Computed values

BaSc₂Pt₂ [I4/mmm] by r²SCAN -> energy above hull 57 meV/atom, cohesive energy 5.30 eV/atom, states at Fermi level 0.72 per eV per atom, unenhanced Sommerfeld coefficient 8.50 mJ/(mol K²), density 8.40 g/cm³, formation energy with spin-orbit coupling -1.002 eV/atom
Fe₂As₃Se [Pm] by r²SCAN -> energy above hull 31 meV/atom, cohesive energy 3.59 eV/atom, states at Fermi level 0.20 per eV per atom, unenhanced Sommerfeld coefficient 2.76 mJ/(mol K²), density 7.31 g/cm³
La₂TiRh₃As₄ [P4̄m2] by r²SCAN -> energy above hull 104 meV/atom, cohesive energy 5.14 eV/atom, states at Fermi level 0.28 per eV per atom, unenhanced Sommerfeld coefficient 6.7 mJ/(mol K²), density 8.11 g/cm³
La₅AlTe₄ [I4/m] by r2SCAN+rVV10 -> energy above hull 16 meV/atom, cohesive energy 5.04 eV/atom, states at Fermi level 0.44 per eV per atom, unenhanced Sommerfeld coefficient 10.5 mJ/(mol K²), density 6.05 g/cm³, formation energy with spin-orbit coupling -1.547 eV/atom
Co4Ga3Al [P4/mmm] by r²SCAN -> isochoric heat capacity (50 K) 27.2 J/(mol K), isochoric heat capacity (100 K) 97.6 J/(mol K), isochoric heat capacity (200 K) 161.6 J/(mol K), isochoric heat capacity (298 K) 180.8 J/(mol K), isochoric heat capacity (600 K) 194.4 J/(mol K), isochoric heat capacity (1000 K) 197.6 J/(mol K)
VMoMnGe [F-43m] by PBEsol+DMFT (remark: not the ground state) -> electronic heat capacity coefficient γ 21.072 mJ/(mol K²)
Sc₅Ni₂Si [I4/mcm] by r²SCAN -> energy above hull 36 meV/atom, cohesive energy 4.74 eV/atom, states at Fermi level 0.94 per eV per atom, unenhanced Sommerfeld coefficient 17.68 mJ/(mol K²), density 4.15 g/cm³
MoO2I2 [C2/c], at 2 GPa by PBEsol+DMFT -> electronic heat capacity coefficient γ 2.035 mJ/(mol K²)